## dhcp palladium
MEAM (force field) results
unit cell volume: 58.87 Å³
number of atoms in the cell: 4

## Y5PtAu4 in P4/mmm
r2SCAN meta-GGA results
unit-cell volume (Z = 1): 226.5 Å³
volume per atom: 22.65 Å³

## Sr4TiTa3O12 in P4/mmm
r2SCAN meta-GGA results
cell volume (Z = 1): 257.4 Å³

## Ba21Al40 in P31m, trigonal
r2SCAN meta-GGA results
unit cell volume: 1684 Å³
number of atoms in the cell: 61
volume per atom: 27.61 Å³

## Li2MnO2 in Immm, orthorhombic
r2SCAN+rVV10 results
volume of the unit cell (10 atoms): 96.70 Å³

## hexagonal barium titanium trisulfide in P63/mmc, hexagonal
r2SCAN+rVV10 results
cell volume (Z = 2): 228.1 Å³
volume per atom: 22.81 Å³

## C18H10Se2 in P21/c
rVV10 results
volume of the conventional unit cell (60 atoms): 641.6 Å³

## CdHgZn3S5 in R3m
MACE-MPA-0 (machine-learned potential) results
unit cell volume (hexagonal axes): 679.6 Å³
number of formula units Z: 3

## Pt2AgCu3 in Pm, monoclinic
RPBE results
cell volume V (6 atoms): 88.34 Å³

## C14H12Br2CoO6 in C2/c, monoclinic
r2SCAN+rVV10 results
volume of the unit cell (140 atoms): 1501 Å³

## Cs2Y2MgCdSe6 in Amm2
PET-MAD-S 1.6 (machine-learned potential) results
volume of the conventional unit cell (24 atoms): 765.7 Å³
volume per atom: 31.90 Å³

## YTa2B2C in I4/mmm, tetragonal
r2SCAN meta-GGA results
unit cell volume (12 atoms): 171.6 Å³

## CeCuOSe in P4/nmm, tetragonal
HSE06 hybrid DFT results
unit cell volume (Z = 2): 143.0 Å³

## AuAgF6 in R-3, rhombohedral
DFT (PBEsol) results
unit-cell volume (hexagonal axes, Z = 3): 404.1 Å³

## LaGdI6 in R3, rhombohedral
r2SCAN meta-GGA results
unit cell volume (hexagonal axes, 24 atoms): 1176 Å³

## elemental gallium-II in I-43d, cubic
DFT (PBEsol) results
unit cell volume (12 atoms): 210.4 Å³
volume per atom: 17.53 Å³

## BeCu2SiTeSe3 in Pm, monoclinic
PET-OMat-S (machine-learned potential) results
volume of the unit cell: 348.7 Å³
number of formula units Z: 2

## La2LuAlO6 in P4/mmm, tetragonal
LAK results
unit cell volume: 133.7 Å³
number of formula units Z: 1

## Be5Pd in F-43m, cubic
TPSS results
conventional cell volume (24 atoms): 213.9 Å³

## KAgF3 (potassium silver trifluoride) in Pnma, orthorhombic
r2SCAN+rVV10 results
unit cell volume: 310.8 Å³
number of atoms in the cell: 20

## CuSnSb2 in I-42d, tetragonal
r2SCAN+SOC results
unit-cell volume (Z = 4): 472.4 Å³

## PbGe5 in P21/m
MACE-MPA-0 (machine-learned potential) results
unit-cell volume: 312.1 Å³
number of formula units Z: 2

## ZnGeAsP in I212121, orthorhombic
r2SCAN meta-GGA results
volume of the conventional unit cell: 338.6 Å³
number of formula units Z: 4

## K3Zn2F7 in I4/mmm, tetragonal
optB88-vdW results
cell volume (Z = 2): 357.2 Å³

## CdHgZn2Te4 in Cm
r2SCAN meta-GGA results
unit cell volume: 508.3 Å³
number of formula units Z: 2
volume per atom: 31.77 Å³

## Ti8In4CN3 in P-3m1
r2SCAN meta-GGA results
unit cell volume (16 atoms): 232.0 Å³

## Sc2AsBi in P4/mmm, tetragonal
DFT (PBEsol) results
volume of the conventional unit cell (Z = 1): 92.49 Å³

## InGaAlSb3 in Cc
PET-OMat-S (machine-learned potential) results
cell volume V: 770.3 Å³
number of formula units Z: 4

## In2Ga3NAs4 in R3m, rhombohedral
PET-OMat-S (machine-learned potential) results
unit-cell volume (hexagonal axes): 697.0 Å³
number of atoms in the cell: 30

## Ta3As5 in Pmmm, orthorhombic
PET-MAD-S 1.6 (machine-learned potential) results
unit cell volume (Z = 1): 136.6 Å³

## MgMnB4 in Pbam, orthorhombic
HSE06 hybrid DFT results
unit cell volume: 209.0 Å³
number of formula units Z: 4

## Rb2CdZnF6 in Fm-3m
PBEsol+D3 results
unit cell volume (40 atoms): 608.7 Å³
volume per atom: 15.22 Å³